compound  space group  case  method  remark  result  experiment
CsNaO  R-3m, No. 166  -  vdW-DF3-opt2  -  exfoliation energy 10.3 meV/Å^2  -
PH2Cl3  R-3, No. 148  -  r2SCAN+D3  -  crystallographic density Dx 1.91 g cm⁻³  -
ZrCl2  P63/mmc, No. 194  -  a calculation of effective masses (r2SCAN on HSE06+D3's structure, without spin-orbit coupling)  -  minimum eigenvalue of the hole effective-mass tensor 0.48 m₀; maximum eigenvalue of the hole effective-mass tensor 6.29 m₀; DOS effective mass md* for holes 1.66 m₀; vertical energy spacing from the valence band edge to the next band below 0.08 eV; closest approach in energy of the top valence band to the next lower band around the VBM 0.00 eV  -
α-LiAlO2  R-3m  -  DFT (PBEsol)  -  incompressibility 148 GPa  -
RaMgBiSb  P4/nmm, No. 129  -  r2SCAN+rVV10  -  cell volume per atom 34.9 Å³/atom  -
KInSn2  P212121  -  DFT (r2SCAN)  -  crystallographic density Dx 5.07 g cm⁻³; E_compound − E_competing phases -1 meV atom⁻¹; cohesive energy Ec 2.72 eV atom⁻¹  -
Ca3MnO4  P2/c  double counting: following, kelvin: 600  PBEsol+DMFT at 600 K, paramagnetic  -  PM-phase electronic gap within DMFT 4.8 eV; max. long-lived local moment mz (DMFT, PM phase) 4.9 μ_B; maximum instantaneous local moment along a single axis (DMFT) 4.88 μ_B  -
MnS  P63/mmc, No. 194  -  r2SCAN+rVV10  -  crystallographic density Dx 4.31 g cm⁻³; E_compound − E_competing phases -70 meV atom⁻¹; cohesive energy Ec 4.38 eV atom⁻¹  MnS (Fm-3m): cohesive energy 773.7 kJ/mol (298 K); MnS (α, cubic, Fm-3m): density 4 g/cm³ (298 K)
Li2PdH4  I4/mmm  -  DFT (r2SCAN)  -  calculated direct band gap 2.338 eV  -
SrCaSn2O6  Fm-3m, No. 225  7.5 GPa  DFT (r2SCAN)  doubtful  orientationally averaged effective hole mass (harmonic average) 1.000 m₀  -
NbOBr2Cl  C2  -  vdW-DF3-opt2  -  crystallographic density Dx 3.69 g cm⁻³; E_compound − E_competing phases 96 meV atom⁻¹  -
Na4H2Cl  R-3m, No. 166  -  r2SCAN+rVV10  -  plasma energy (minimum over polarisation directions) 0.08 eV; α_sol (flat surface) 67 %; plasmonic quality factor −ε1/ε2 at 633 nm 0.00; R at 633 nm 5 %  -